Computed values

According to r²SCAN, Pd3PtAl3Si [R3] has a volume-specific absorption cross-section σ_abs/V of a small sphere in H₂O (400–700 nm) of 13 μm²/μm³ and a volume-specific absorption cross-section σ_abs/V of a small sphere in H₂O (700–1350 nm) of 4.6 μm²/μm³.
According to r²SCAN, HfCo3B2 [P6/mmm] has a volume-specific absorption cross-section σ_abs/V of a small sphere in H₂O (400–700 nm) of 16 μm²/μm³ and a volume-specific absorption cross-section σ_abs/V of a small sphere in H₂O (700–1350 nm) of 3.7 μm²/μm³.
According to r²SCAN, Mg4Ni [No. 72] has a volume-specific absorption cross-section σ_abs/V of a small sphere in H₂O (400–700 nm) of 12 μm²/μm³ and a volume-specific absorption cross-section σ_abs/V of a small sphere in H₂O (700–1350 nm) of 2.9 μm²/μm³.
At the r2SCAN+rVV10 level, Cu2ScTe3 [No. 11] shows a volume-specific absorption cross-section σ_abs/V of a small sphere in H₂O (400–700 nm) of 8.2 μm²/μm³ and a volume-specific absorption cross-section σ_abs/V of a small sphere in H₂O (700–1350 nm) of 10 μm²/μm³.
According to r²SCAN, CaNiGe3 [No. 107] has a volume-specific absorption cross-section σ_abs/V of a small sphere in H₂O (400–700 nm) of 12 μm²/μm³ and a volume-specific absorption cross-section σ_abs/V of a small sphere in H₂O (700–1350 nm) of 5.1 μm²/μm³.
According to r²SCAN, LaMgPdZn2 [No. 44] has a volume-specific absorption cross-section σ_abs/V of a small sphere in H₂O (400–700 nm) of 23 μm²/μm³ and a volume-specific absorption cross-section σ_abs/V of a small sphere in H₂O (700–1350 nm) of 4.3 μm²/μm³.
According to r²SCAN, Hf6ON [No. 163] has a volume-specific absorption cross-section σ_abs/V of a small sphere in H₂O (400–700 nm) of 14 μm²/μm³ and a volume-specific absorption cross-section σ_abs/V of a small sphere in H₂O (700–1350 nm) of 5.3 μm²/μm³.
At the r²SCAN level, La3Si2 [No. 71] shows a volume-specific absorption cross-section σ_abs/V of a small sphere in H₂O (400–700 nm) of 17 μm²/μm³ and a volume-specific absorption cross-section σ_abs/V of a small sphere in H₂O (700–1350 nm) of 5.5 μm²/μm³.
At the r²SCAN level, Ti4ZnSnC2 [No. 187] shows a volume-specific absorption cross-section σ_abs/V of a small sphere in H₂O (400–700 nm) of 14 μm²/μm³ and a volume-specific absorption cross-section σ_abs/V of a small sphere in H₂O (700–1350 nm) of 5.7 μm²/μm³.
At the r²SCAN level, YCoCuGe2 [No. 119] shows a volume-specific absorption cross-section σ_abs/V of a small sphere in H₂O (400–700 nm) of 16 μm²/μm³ and a volume-specific absorption cross-section σ_abs/V of a small sphere in H₂O (700–1350 nm) of 6.0 μm²/μm³.
At the r²SCAN level, SrZnGa2Al [I-4m2] shows a volume-specific absorption cross-section σ_abs/V of a small sphere in H₂O (400–700 nm) of 11 μm²/μm³ and a volume-specific absorption cross-section σ_abs/V of a small sphere in H₂O (700–1350 nm) of 6.3 μm²/μm³.
According to r²SCAN, Sc4PdCu2Ag [No. 166] has a volume-specific absorption cross-section σ_abs/V of a small sphere in H₂O (400–700 nm) of 28 μm²/μm³ and a volume-specific absorption cross-section σ_abs/V of a small sphere in H₂O (700–1350 nm) of 8.6 μm²/μm³.
At the r²SCAN level, Zr3Pt3In2Al [No. 38] shows a volume-specific absorption cross-section σ_abs/V of a small sphere in H₂O (400–700 nm) of 13 μm²/μm³ and a volume-specific absorption cross-section σ_abs/V of a small sphere in H₂O (700–1350 nm) of 3.9 μm²/μm³.
According to r²SCAN, PtCuAl [No. 43] has a volume-specific absorption cross-section σ_abs/V of a small sphere in H₂O (400–700 nm) of 18 μm²/μm³ and a volume-specific absorption cross-section σ_abs/V of a small sphere in H₂O (700–1350 nm) of 5.0 μm²/μm³.
According to r2SCAN+rVV10, As [No. 64] has a volume-specific absorption cross-section σ_abs/V of a small sphere in H₂O (400–700 nm) of 4.8 μm²/μm³ and a volume-specific absorption cross-section σ_abs/V of a small sphere in H₂O (700–1350 nm) of 1.2 μm²/μm³.
According to r2SCAN+rVV10, BaAu2SnBi [No. 11] has a volume-specific absorption cross-section σ_abs/V of a small sphere in H₂O (400–700 nm) of 19 μm²/μm³ and a volume-specific absorption cross-section σ_abs/V of a small sphere in H₂O (700–1350 nm) of 6.9 μm²/μm³.
At the r²SCAN level, YbAuGaAl2 [No. 107] shows a volume-specific absorption cross-section σ_abs/V of a small sphere in H₂O (400–700 nm) of 12 μm²/μm³ and a volume-specific absorption cross-section σ_abs/V of a small sphere in H₂O (700–1350 nm) of 6.4 μm²/μm³.
At the r²SCAN level, VMn2As [No. 225] shows a volume-specific absorption cross-section σ_abs/V of a small sphere in H₂O (400–700 nm) of 13 μm²/μm³ and a volume-specific absorption cross-section σ_abs/V of a small sphere in H₂O (700–1350 nm) of 3.9 μm²/μm³.
At the r²SCAN level, YSn2Ge [P4/mmm] shows a volume-specific absorption cross-section σ_abs/V of a small sphere in H₂O (400–700 nm) of 11 μm²/μm³ and a volume-specific absorption cross-section σ_abs/V of a small sphere in H₂O (700–1350 nm) of 2.6 μm²/μm³.
According to r²SCAN, YCo2P2 [No. 164] has a volume-specific absorption cross-section σ_abs/V of a small sphere in H₂O (400–700 nm) of 23 μm²/μm³ and a volume-specific absorption cross-section σ_abs/V of a small sphere in H₂O (700–1350 nm) of 7.1 μm²/μm³.
According to r²SCAN, CuMnS2 [No. 122] has a volume-specific absorption cross-section σ_abs/V of a small sphere in H₂O (400–700 nm) of 7.7 μm²/μm³ and a volume-specific absorption cross-section σ_abs/V of a small sphere in H₂O (700–1350 nm) of 30 μm²/μm³.
According to r²SCAN, GaOsO4 [No. 109] has a volume-specific absorption cross-section σ_abs/V of a small sphere in H₂O (400–700 nm) of 13 μm²/μm³ and a volume-specific absorption cross-section σ_abs/V of a small sphere in H₂O (700–1350 nm) of 2.7 μm²/μm³.
According to r²SCAN, Sr2GaGe [No. 11] has a volume-specific absorption cross-section σ_abs/V of a small sphere in H₂O (400–700 nm) of 14 μm²/μm³ and a volume-specific absorption cross-section σ_abs/V of a small sphere in H₂O (700–1350 nm) of 5.1 μm²/μm³.
At the r²SCAN level, TaMoIr2 [No. 139] shows a volume-specific absorption cross-section σ_abs/V of a small sphere in H₂O (400–700 nm) of 8.8 μm²/μm³ and a volume-specific absorption cross-section σ_abs/V of a small sphere in H₂O (700–1350 nm) of 5.5 μm²/μm³.
At the r²SCAN level, La2AgC [Cmcm] shows a volume-specific absorption cross-section σ_abs/V of a small sphere in H₂O (400–700 nm) of 18 μm²/μm³ and a volume-specific absorption cross-section σ_abs/V of a small sphere in H₂O (700–1350 nm) of 6.2 μm²/μm³.
According to r²SCAN, SrAuSn [No. 12] has a volume-specific absorption cross-section σ_abs/V of a small sphere in H₂O (400–700 nm) of 17 μm²/μm³ and a volume-specific absorption cross-section σ_abs/V of a small sphere in H₂O (700–1350 nm) of 5.6 μm²/μm³.
At the r²SCAN level, Ti5FeCo4 [No. 123] shows a volume-specific absorption cross-section σ_abs/V of a small sphere in H₂O (400–700 nm) of 8.1 μm²/μm³ and a volume-specific absorption cross-section σ_abs/V of a small sphere in H₂O (700–1350 nm) of 5.5 μm²/μm³.
According to r²SCAN, Ag2CuInSe4 [I-42m] has a volume-specific absorption cross-section σ_abs/V of a small sphere in H₂O (400–700 nm) of 15 μm²/μm³ and a volume-specific absorption cross-section σ_abs/V of a small sphere in H₂O (700–1350 nm) of 10 μm²/μm³.
At the r²SCAN level, ThCr2Si2-type SmNi2As2 shows a volume-specific absorption cross-section σ_abs/V of a small sphere in H₂O (400–700 nm) of 20 μm²/μm³ and a volume-specific absorption cross-section σ_abs/V of a small sphere in H₂O (700–1350 nm) of 5.7 μm²/μm³.
At the r²SCAN level, ThPt2Ge2 [P4/nmm] shows a volume-specific absorption cross-section σ_abs/V of a small sphere in H₂O (400–700 nm) of 15 μm²/μm³ and a volume-specific absorption cross-section σ_abs/V of a small sphere in H₂O (700–1350 nm) of 6.4 μm²/μm³.
According to r²SCAN, Sr2Au17 [No. 166] has a volume-specific absorption cross-section σ_abs/V of a small sphere in H₂O (400–700 nm) of 27 μm²/μm³ and a volume-specific absorption cross-section σ_abs/V of a small sphere in H₂O (700–1350 nm) of 3.5 μm²/μm³.
According to r2SCAN+rVV10, Sr2InBi4 [No. 139] has a volume-specific absorption cross-section σ_abs/V of a small sphere in H₂O (400–700 nm) of 20 μm²/μm³ and a volume-specific absorption cross-section σ_abs/V of a small sphere in H₂O (700–1350 nm) of 2.9 μm²/μm³.